compound	symmetry	theory	result
AuNi₄Pd₁₅	P4/mmm, no. 123	DFT (r2SCAN)	unit cell volume 288.4 Å³; number of formula units Z 1
BIrNi₂Zn	P4/mmm, no. 123	DFT (r2SCAN)	unit cell volume (Z = 1) 58.25 Å³; volume per atom 11.65 Å³
Cs4BiNbBr12	R-3m	MACE-MPA-0 (machine-learned potential)	unit cell volume (hexagonal axes) 2255 Å³; number of formula units Z 3
Ge₅PtW₂	P4/mmm, no. 123	PET-OMat-S (machine-learned potential)	cell volume (Z = 1) 131.0 Å³; volume per atom 16.38 Å³
GeSi3O8	C2	SevenNet-0 (machine-learned potential)	conventional cell volume 368.7 Å³; number of formula units Z 2
C₂CrN₂Nb₃	P3m1, no. 156	DFT (r2SCAN)	unit cell volume (Z = 1) 84.31 Å³; volume per atom 10.54 Å³
LaNi2Sb2	I4/mmm	HSE12	unit-cell volume 200.7 Å³; number of atoms in the cell 10
NaCl-type CeO	-	MACE-MPA-0 (machine-learned potential)	conventional cell volume (Z = 4) 123.9 Å³
CoVZr	Amm2, no. 38	DFT (r2SCAN)	cell volume V 359.5 Å³; number of formula units Z 8
Co₄Ga₅Mn	P4/mmm, no. 123	DFT (PBEsol)	unit cell volume 117.2 Å³; number of formula units Z 1; volume per atom 11.72 Å³
As₂B₂NSb	Imm2, no. 44	SevenNet-l3i5 (machine-learned potential)	cell volume V (12 atoms) 180.8 Å³; volume per atom 15.07 Å³
F₂LaLu₃N₂Se₂	Cm, no. 8	r2SCAN+SOC	unit-cell volume (Z = 2) 377.4 Å³
Hf3CN2	P-3m1	DFT (r2SCAN)	unit cell volume (6 atoms) 71.48 Å³
BiBr₂LaO₂	P4mm, no. 99	r2SCAN+rVV10	unit cell volume 125.4 Å³; number of formula units Z 1
HfSi	Cmcm	DFT (PBE)	unit cell volume (Z = 4) 160.7 Å³
B₂CaO₈Si₂	P-3, no. 147	DFT (r2SCAN)	unit-cell volume (Z = 1) 139.4 Å³; volume per atom 10.72 Å³
BiK₃O₃	P2₁3, no. 198	DFT (r2SCAN)	volume of the conventional unit cell (Z = 4) 588.0 Å³; volume per atom 21.00 Å³
FeN₂	Pnnm, no. 58	WC	cell volume V (Z = 2) 44.83 Å³
Cs₂NbRbSe₃Te	Cm, no. 8	vdW-DF3-opt2	unit-cell volume (16 atoms) 622.0 Å³
Cl₆OSZr	P2₁/c, no. 14	r2SCAN+rVV10	volume of the conventional unit cell 997.6 Å³; number of formula units Z 4
NbNiSi	Imma	DFT (PBEsol)	cell volume (12 atoms) 154.1 Å³
NOBrF6	P1	r2SCAN+D4	unit cell volume 133.3 Å³; number of atoms in the cell 9
Ge₂IrNi	Pmn2₁, no. 31	PET-OMAD-S (machine-learned potential)	unit cell volume (Z = 2) 115.1 Å³; volume per atom 14.39 Å³
Cs2Hg3Hf2S8	P-1	hybrid DFT (HSE06)	conventional cell volume (15 atoms) 470.0 Å³; volume per atom 31.33 Å³
CrLaO₆Te	P-31c, no. 163	DFT (r2SCAN)	unit cell volume (18 atoms) 241.2 Å³
CdO	F-43m, no. 216	PBEsol+D3	unit cell volume 129.8 Å³; number of atoms in the cell 8
NbRh	Pmma, no. 51	DFT (r2SCAN)	volume of the unit cell 187.7 Å³; number of atoms in the cell 12
Mo₂SiTaW₂	I4/mmm, no. 139	PET-OMat-S (machine-learned potential)	cell volume V 378.5 Å³; number of atoms in the cell 24; volume per atom 15.77 Å³
GeSc₃Se₂	Immm, no. 71	DFT (r2SCAN)	unit cell volume (Z = 2) 247.9 Å³
CoNi₅S₈	F-43m, no. 216	DFT (PBEsol)	cell volume (56 atoms) 797.5 Å³
AgSn₄	Ccce, no. 68	SevenNet-0 (machine-learned potential)	volume of the unit cell 537.6 Å³; number of atoms in the cell 20
Y2TiLi6	P6/mmm	DFT (PBEsol)	unit cell volume (9 atoms) 193.5 Å³